CuGaxB1−xS2 (x = 0.125) in I-42d, tetragonal, disordered solid solution / DFT (r2SCAN) / volume per atom 14.6 Å^3/atom
cubic MnCo in Pm-3m, cubic, (110) in-plane biaxial strain of +2.4% / MEAM (force field) / lowest optical phonon frequency at Γ (imaginary shown as negative) 197.0 cm^-1
W2Pt4Ni3 in C2/m, (001) surface, 15.1 Å film / DFT-PBEsol / mean density of states in a window of roughly ±0.2 eV centred on E_F 0.645 states/eV per atom
tetragonal BeGeN2 in I-42d, tetragonal, H in an interstitial position (H_i), growth conditions most conducive to defect formation / r²SCAN with HSE06 band edges (remark: further charges may be stable) / formation energy (E_F = E_g/2) 2.02 eV
tetragonal Ba4SiAs4 in P4_2/nmc, tetragonal / r²SCAN+rVV10 / number of 5p electrons per barium atom in filled states 6.0 / band center ε_5p − E_VBM of occupied Ba states -13.28 eV / number of 3p electrons per silicon atom in filled states 2.6 / number of 4s electrons per arsenic atom in filled states 1.7 / band center ε_4s − E_VBM of occupied As states -9.65 eV / number of 4p electrons per arsenic atom in filled states 4.6
monoclinic RbH2AsO3Se in Cm, monoclinic / DFT (r2SCAN) / E_above_hull 0.0 meV/atom / atomisation energy per atom 3.65 eV/atom / density 3.54 g/cm3
tetragonal LaFeNiAs2 in I-4m2, tetragonal / DFT (r2SCAN) / intraband plasma frequency 2.23 eV / root mean square (RMS) electron velocity on the Fermi surface 2.44 ×10⁵ m/s / ρ_0 × λ 25.9 ×10⁻¹⁶ Ω m² / minimum plasma frequency 1.96 eV / maximum plasma energy ħω_p 2.36 eV / product of bulk resistivity and mean free path (ρ_0λ) along the optimal axis 23.5 ×10⁻¹⁶ Ω m²
tetragonal Co2Rh4Be3Al2 in I4/mmm, tetragonal / DFT (r2SCAN) (remark: the magnetic order is undecided) / E(lowest non-FM order) − E(FM) -3 meV per magnetic atom
tetragonal Na4SrTe2F2 in P4/mmm, tetragonal, external pressure of 1 GPa / HSE06@PBE / calculated minimum vertical band gap 1.283 eV
tetragonal Ir3CuGa4 in I4/mmm, tetragonal / DFT (r2SCAN) / Ir 5d projected DOS at the Fermi level (states/eV per Ir atom) 0.25 / Cu 3d projected DOS at the Fermi level (states/eV per Cu atom) 0.098 / Ga 4s projected DOS at the Fermi level (states/eV per Ga atom) 0.028 / Ga 4p projected DOS at the Fermi level (states/eV per Ga atom) 0.11
cubic Ag3Ga in Pm-3m, cubic / DFT (r2SCAN) / volume per atom 16.9 Å^3/atom
antifluorite K2PtCl6 in Fm-3m, Cl vacancy, in equilibrium with the phases into which the crystal would decompose / r²SCAN+rVV10 with HSE06 band edges / formation energy (E_F = E_g/2) 0.82 eV
cubic AgGaCr4Se8 in F-43m, cubic, absolute temperature 600 K / DFT (r2SCAN) / κ_lat 2.6 W/(m K) / κ_L (isotopically pure) 2.6 W/(m K) / lattice thermal conductivity of a polycrystal with 100 nm grains 1.6 W/(m K) / lattice thermal diffusivity 1.4 mm²/s / isochoric volumetric heat capacity 1.89 MJ/(m³ K) / heat-capacity-weighted relative anharmonic linewidth (% of phonon frequency) 2.4
hexagonal Ba7H12Cl2 in P-6, hexagonal / hybrid DFT (HSE06) / calculated E_gap 4.47 eV
Mn4Fe10Si4Bi5 in Cmmm / DFT (r2SCAN) / volume per atom 16.1 Å^3/atom
wurtzite beryllium telluride / DFT (r2SCAN) / total energy per atom referenced to the zinc-blende (B3) structure 6.53 meV/atom
tetragonal AgAl in P4/nmm, tetragonal / DFT (r2SCAN) / Ag 4d projected DOS at the Fermi level (states/eV per Ag atom) 0.057 / Al 3p projected DOS at the Fermi level (states/eV per Al atom) 0.25
cubic InAl3Sb4 in P-43m, cubic / r²SCAN+rVV10 / number of 5s electrons per indium atom in filled states 1.1 / band center ε_5s − E_VBM of occupied In states -5.84 eV / number of 5p electrons per indium atom in filled states 1.9 / number of 3p electrons per aluminum atom in filled states 1.9 / number of 5s electrons per antimony atom in filled states 1.4 / band center ε_5s − E_VBM of occupied Sb states -9.41 eV
trigonal Sr3MnSi2O8 in P-3m1, trigonal / r²SCAN+U / in-plane electron effective mass m*_ab 0.44 m₀ / electron effective mass along the c axis 0.48 m₀
orthorhombic AgCrZrS4 in Imma, orthorhombic, absolute temperature 600 K / DFT (r2SCAN) / a-axis κ_ph within one 100 nm crystallite 1.1 W/(m K) / lattice contribution to the thermal conductivity along b within one grain of size 100 nm 1.2 W/(m K) / intragranular κ_lat along the c axis (grain size 100 nm) 0.71 W/(m K)
reidite (ZrSiO4) in I41/a, holes / r²SCAN+SOC / maximum PF/τ at 300 K 21 ×10¹⁰ W/(m K² s) / maximum PF/τ at 600 K 41 ×10¹⁰ W/(m K² s) / maximum PF/τ at 900 K 48 ×10¹⁰ W/(m K² s)
hexagonal NbRhGe in P-6m2, hexagonal / DFT (r2SCAN) / Nb 4d projected DOS at the Fermi level (states/eV per Nb atom) 0.40 / Rh 4d projected DOS at the Fermi level (states/eV per Rh atom) 0.26 / Ge 4s projected DOS at the Fermi level (states/eV per Ge atom) 0.019 / Ge 4p projected DOS at the Fermi level (states/eV per Ge atom) 0.097
monoclinic Rb2Ca2Si3O9 in Pc, monoclinic / DFT (r2SCAN) / piezoelectric stress coefficient e_33 maximized over crystal orientation 0.30 C/m² / maximum longitudinal piezoelectric coefficient d_33* 5.0 pC/N / max. piezo charge constant d (shear mode) 10.9 pC/N / magnitude of the hydrostatic piezoelectric coefficient d_h 2.0 pC/N / highest longitudinal piezoelectric coefficient g 82.2 mV m/N / (k_t²)_max 1.5 %
tetragonal WMoVCrC2 in P4mm, tetragonal / HSEsol / lowest optical phonon frequency at Γ (imaginary shown as negative) 131.3 cm^-1
rhombohedral Gd3ScO6 in R-3, rhombohedral / DFT (r2SCAN) / elastic compliance sum S11 + S12 at 0 K 4.88 1/TPa / s13(0 K) -2.93 1/TPa / s33(0 K) 8.79 1/TPa
tetragonal NbPdAg in I4mm, tetragonal, using the ZrPdAg cell parameters / DFT-PBEsol / average v_F 1.655 10⁵ m/s / single-crystal elastic constant C11 123.9 GPa / single-crystal elastic constant C12 146.1 GPa / single-crystal elastic constant C13 88.90 GPa / single-crystal elastic constant C33 208.4 GPa / single-crystal elastic constant C44 57.16 GPa
BaSn2F11 in Cmmm / DFT (r2SCAN) / c-axis hole effective mass 2.7 m₀ / hole effective mass along the b axis 6.8 m₀ / m_h* (∥ a) 31 m₀
monoclinic Sc8PdZn2 in C2/m, monoclinic / DFT (r2SCAN) / avg. Bader vol. (Sc) 15.4 Å³ / avg. Bader vol. (Pd) 40.3 Å³ / avg. Bader vol. (Zn) 35.3 Å³
Rb2Mn(SeO4)2·6H2O in P21/c / r²SCAN+U / magnetic moment 0.16 μ_B/atom
wurtzite beryllium monoxide in P6_3mc, hexagonal / DFT (r2SCAN) / maximum thickness-shear electromechanical coupling coefficient k² 0.2 % / highest transverse thin-film piezoelectric coefficient e_31,f 0.21 C/m² / largest energy harvesting figure of merit e_31,f²/ε 0.7 GPa
orthorhombic IrIn3 in Pnma, orthorhombic, absolute temperature 300 K / DFT (r2SCAN) / median mean free path Λ of thermal energy carriers 26 nm / median v_g (heat carriers) 1.9 km s⁻¹ / median lifetime of the phonons responsible for heat conduction 12 ps
TiAtCl2 in Amm2 / r²SCAN+U+rVV10 / magnetic moment 0.00 μ_B/atom